First-principles data

At the r²SCAN level, double perovskite LiBa2OsO6 shows a mean Bader charge (Li) of 0.92 e, a mean Bader charge (Ba) of 1.62 e, a mean Bader charge (Os) of 2.70 e and a mean Bader charge (O) of -1.14 e.